[r2SCAN+rVV10 shifted to the HSE06 gap] BaAu2S2 (I41/amd): refractive index perpendicular to the c axis at 589 nm = 2.59, refractive index at 589 nm for light polarized along c = 2.68
[PBEsol+DMFT at 600 K with a fixed double counting] MgMnGe (P4/nmm): share of the density of states projected onto magnetic ions at the poorer gap edge in dynamical mean-field theory (0 if there is no gap or a wide band sets it) = 0.00 %
[r²SCAN] SrIrIn3 (P21/m): imaginary part of the interband dielectric function at 3 eV = 9.7, imaginary part of the interband dielectric function at 5 eV = 6.4
[GGA-PBEsol] CaZrN2 (I41/amd): E_form = -1.61 eV atom⁻¹
[MACE-MPA-0 (machine-learned potential)] TiGeO4 (C2221): E_form = -2.48 eV atom⁻¹
[GGA-PBEsol] Au5ZnAl2 (Cmmm): K0 = 151 GPa
[r2SCAN with HSE06 band edges] Ca3Ti2O7 (Cmc21), Ti on Ca's site, site 8b at 0.19 0.24 0.08 (remark: further charges may be stable): (2+/+) double donor level above the valence band = 3.81 eV
[r²SCAN] Sc3Ni2Al (Fd-3m): reflectivity (450 nm) = 51 %, reflectivity (550 nm) = 55 %, reflectivity (633 nm) = 59 %, reflectivity (650 nm) = 60 %
[SevenNet-l3i5 (machine-learned potential)] (100)-oriented perovskite CaFeO3 surface (Pnma), 10.5 Å thick: γ_surf = 0.75 J m⁻²
[r²SCAN] CaCu2In (Pmma): perceptual lightness L* = 84, a* (CIELAB colour) = 0.00, color parameter b* = 8, CIELAB chroma C* = 8
[spin-polarised G0W0 from HSE06 (with PBEsol+U's spin-orbit coupling added)] ZnMo2O4 (Fd-3m), start: HSE06: SOC-corrected G₀W₀ bandgap (HSE06 starting point) = 2.78 eV, conduction band edge spin splitting (HSE06+G0W0 with SOC) = 0.00 eV, HSE06+G0W0+SOC energy of the lowest empty d level relative to the conduction band minimum = 0.02 eV
[HSE] Ca3Ag2Sn2P4 (P-3m1): theoretical band gap in the presence of spin-orbit coupling = 0.00 eV
[r²SCAN] Y6Bi17IrO36 (P1): E_form = -1.83 eV atom⁻¹
[GGA-PBEsol] ordered CdS0.4Se0.4Te0.2 (Cm): directionally averaged hole effective mass (harmonic mean) = 0.160 m_0, G_VRH = 15.89 GPa, Young's modulus E in the Hill approximation = 43.29 GPa, Voigt-Reuss-Hill Poisson ratio ν_VRH = 0.362, longitudinal sound speed in the polycrystalline material = 3.671 km/s
[r2SCAN+rVV10 with HSE06 band edges] I4/mmm Ba2ZrS4(001) on I4/mcm Ba3SiO5(001): valence-band offset (Ba2ZrS4 minus Ba3SiO5) = -0.305 eV, conduction-band offset (Ba2ZrS4 minus Ba3SiO5) = -3.88 eV
[r2SCAN+rVV10] ordered Mg0.5Zn0.5Te0.5Se0.5 (R3m): Zn 3d electron count per atom (filled states) = 10, band center ε_3d − E_VBM of occupied Zn states = -6.62 eV, Te 5s electron count per atom (filled states) = 1.9, band center ε_5s − E_VBM of occupied Te states = -10.83 eV, Te 5p electron count per atom (filled states) = 5.1, band center ε_5p − E_VBM of occupied Te states = -2.10 eV